Calculated properties

r²SCAN gives LuPtGe (Pnma, #62) an ε$_{1}$ at 633 nm of 3.4 and an imaginary dielectric function ε$_{2}$(633 nm) of 14.
r²SCAN gives Cu as an interstitial at the interface of Si0.75Ge0.25 on Si(001) (1.69×10¹⁴ per cm²) (remark: the alloy is an ordered stand-in) an interface segregation energy E$_{seg}$ with respect to bulk Si of -0.03 eV, an E$_{seg}$ (relative to bulk Si$_{0.75}$Ge$_{0.25}$) of -0.08 eV and a partition energy ΔE$_{part}$ (Si$_{0.75}$Ge$_{0.25}$ − Si) of 0.06 eV.
r2SCAN with HSE06 band edges gives a substitutional oxygen impurity at the phosphorus site in CoP$_{2}$ (P2$_{1}$/c, #14) (4e site at (0.34, 0.63, 0.13), most favorable growth conditions for the defect) an E$_{f}$(q = +1, E$_{F}$ = E$_{VBM}$) of 1.49 eV and an E$_{f}$(q = 0, E$_{F}$ = E$_{VBM}$) of 2.02 eV.
GGA-PBEsol predicts that Pd$_{5}$Al$_{7}$ (I4mm, #107) has a ΔH$_{f}$ of -0.66 eV per atom.
r²SCAN gives Rh (T = 600 K) a wavenumber below which vibrational modes carry 50% of the heat current of 142 cm^-1 and a wavenumber below which vibrational modes carry 90% of the heat current of 186 cm^-1.
r2SCAN with HSE06 band edges gives an oxygen-site vacancy in Li$_{2}$(OH)I (Pnma, #62) (remark: further charges may be stable) a charge-state transition level (2+/0) referenced to the VBM of 1.25 eV and a charge-state transition level (2+/0) under the CBM of 4.20 eV.
r2SCAN+SOC gives Ag$_{5}$(PO$_{4}$)F$_{2}$ (Amm2, #38) (remark: The undoped crystal's own electrons and holes change the coefficient by 10 μV/K or more up to 10¹⁸ per cm³ at 300 K, up to 10¹⁹ at 600 K and up to 10²⁰ at 900 K, and the second set's often at heavier doping and lower temperature too. Those values, of which some even have their sign reversed, hang on the gap, and on giving electrons and holes the same relaxation time. r2SCAN usually makes a gap too narrow. HSE06 gives these bands a gap of 1.47 eV) an undoped Seebeck coefficient at room temperature in the density-of-states scattering model of -602 uV/K, an undoped Seebeck coefficient at 600 K in the density-of-states scattering model of -317 uV/K and an undoped Seebeck coefficient at 900 K in the density-of-states scattering model of -230 uV/K.
HSE06+D3(BJ) gives Si$_{3}$P$_{4}$ (P$\bar{4}$3m, #215) (in the unit cell of Si$_{3}$As$_{4}$) a calculated bandgap of 1.41 eV.
r²SCAN gives Mn$_{3}$Co$_{20}$B$_{6}$ (Fm$\bar{3}$m, #225) (remark: metallic, and in good metals electrons carry most of the heat) a carrier thermal conductivity LσT at room temperature calculated with PBEsol of 5.2 W/m·K, a K/G of 1.87, a P-wave velocity V$_{P}$ of 6.46 km s⁻¹, a transverse speed of sound of 3.61 km s⁻¹, a Debye velocity of 4.01 km s⁻¹, a T$_{D}$ of 559 K and a glass limit of κ$_{lat}$ of 1.7 W/m·K.
r²SCAN predicts that AgAu$_{5}$Zn$_{6}$ (Cmmm, #65) has an interband ε$_{2}$ at 0.5 eV of 52, an interband ε$_{2}$ at 0.75 eV of 22, an interband ε$_{2}$ at 1 eV of 9.4, an interband ε$_{2}$ at 1.25 eV of 5.6, an interband ε$_{2}$ at 1.5 eV of 4.1 and an interband ε$_{2}$ at 2 eV of 9.8.
PBEsol+SOC gives V$_{2}$Fe (Fddd, #70) a calculated bandgap of 0.00 eV.
r2SCAN+rVV10 gives NaPbYO$_{3}$ (P2$_{1}$/m, #11) a ΔH$_{f}$ of -2.41 eV per atom.